Simulation summary

Formula  Symmetry  Method  Result
MnP-type PdSi  Pnma  WC  volume of the conventional unit cell (Z = 4) 117.7 Å³
VWSi2  Pmmm  DFT-PBEsol  volume of the conventional unit cell (4 atoms) 53.93 Å³
ScU3Cu8Si8  I4mm  DFT-PBEsol  volume of the conventional unit cell (Z = 2) 600.2 Å³; volume per atom 15.01 Å³
bct Sn  I4/mmm  WC  volume of the conventional unit cell 54.19 Å³; number of atoms in the cell 2
SnTeSe4  C2/m  HSE06+D3(BJ)  volume of the conventional unit cell 299.7 Å³; number of atoms in the cell 12
MoPt3  P63/mmc  MEAM (force field)  volume of the conventional unit cell (8 atoms) 118.6 Å³
Nb5RuCN5  P3m1  DFT (r2SCAN)  volume of the conventional unit cell (12 atoms) 130.4 Å³
Lu3HfN4  Cmmm  PET-OMat-S (machine-learned potential)  volume of the conventional unit cell (Z = 2) 205.3 Å³; volume per atom 12.83 Å³
Mg2ScCrO6  C2/m  SevenNet-0 (machine-learned potential)  volume of the conventional unit cell (Z = 2) 214.5 Å³
C2N2S2  C2/c  r2SCAN+D4  volume of the conventional unit cell (Z = 4) 456.7 Å³; volume per atom 19.03 Å³
Rh  I4/mmm  HISS  volume of the conventional unit cell (2 atoms) 27.39 Å³
HfZr3Ga4  Cm  PET-OMAD-S (machine-learned potential)  volume of the conventional unit cell (16 atoms) 297.6 Å³
SnGe  R-3m  DFT-PBEsol  volume of the conventional unit cell (hexagonal axes, 12 atoms) 361.9 Å³
Mg4YSc3Ir2  Amm2  DFT (r2SCAN)  volume of the conventional unit cell 431.7 Å³; number of formula units Z 2
Hf5Mo4Fe  P4/mmm  SevenNet-l3i5 (machine-learned potential)  volume of the conventional unit cell 178.3 Å³; number of formula units Z 1; volume per atom 17.83 Å³
TiAuGa  F-43m  PET-OMAD-S (machine-learned potential)  volume of the conventional unit cell (Z = 4) 218.0 Å³
MnCr2Te4  C2/m  MACE-MPA-0 (machine-learned potential)  volume of the conventional unit cell 349.4 Å³; number of atoms in the cell 14
Li2Tl2SnTe4  Fmm2  r2SCAN+rVV10  volume of the conventional unit cell (Z = 4) 1085 Å³
Ta4Ga2C  Pbam  MACE-MPA-0 (machine-learned potential)  volume of the conventional unit cell (14 atoms) 221.2 Å³
Tl3AsS4  Pnma  r2SCAN+rVV10  volume of the conventional unit cell 870.4 Å³; number of atoms in the cell 32
BaGeF4  Amm2  SG4  volume of the conventional unit cell 215.9 Å³; number of formula units Z 2
Cs2CdGeO4  I-4  MACE-MPA-0 (machine-learned potential)  volume of the conventional unit cell 329.3 Å³; number of formula units Z 2
kawazulite (Te2Bi2Se)  -  HSE06+D3  volume of the conventional unit cell (hexagonal axes, Z = 3) 488.6 Å³
La2Ir3PdSi4  P-4m2  hybrid DFT (HSE06)  volume of the conventional unit cell (10 atoms) 176.3 Å³